Simulation summary

211 MAX phase Ti$_{2}$AlC, aluminum-site lithium (LiAl), site fraction 1/8 / DFT-r2SCAN / electronic density of states near the Fermi level (within about 0.4 eV): 0.467 states/eV per atom
monoclinic double perovskite strontium cobalt tungstate, W_Co[0], 40-atom cell / GAM / electronic density of states near the Fermi level (within about 0.4 eV): 0.308 states/eV per atom / electron spin polarization in an energy window around E$_{F}$: -40.75 % / total spin magnetic moment of the cell: 9.053 μ_B / maximum local spin moment: 2.455 μ_B
Pt5SiBi in P4/mmm / DFT-r2SCAN (remark: doubtful: the average over energy may be far from the value at the Fermi level itself, and can even change the other way) / electronic density of states near the Fermi level (within about 0.4 eV): 0.420 states/eV per atom
W$_{2}$Mo$_{2}$Si$_{7}$Ge in I4mm, #107, P = 1.5 GPa / DFT-HSE06 / electronic density of states near the Fermi level (within about 0.4 eV): 0.065 states/eV per atom